Computed values

[r2SCAN] Bi13O20 (I23): heat capacity at constant volume (50 K) = 234 J/(mol K), heat capacity at constant volume (100 K) = 412 J/(mol K), heat capacity at constant volume (200 K) = 614 J/(mol K), heat capacity at constant volume (298 K) = 706 J/(mol K), heat capacity at constant volume (600 K) = 789 J/(mol K), heat capacity at constant volume (1000 K) = 808 J/(mol K)
[r2SCAN] PdBi (P6_3/mmc): vibrational entropy at 50 K = 18.6 J/(mol K), vibrational entropy at 100 K = 43.8 J/(mol K), vibrational entropy at 200 K = 75.4 J/(mol K), vibrational entropy at 298 K = 94.8 J/(mol K), vibrational entropy at 600 K = 129.2 J/(mol K), vibrational entropy at 1000 K = 154.6 J/(mol K)
[PBEsol+DMFT] NbRh (101) (P4/mmm), 9.1 Å thin film: Sommerfeld parameter γ = 5.188 mJ/(mol K²)
[PBEsol+DMFT] IrCoGa2 (P4/mmm), (110) surface, 6.3 Å film: Sommerfeld parameter γ = 19.864 mJ/(mol K²)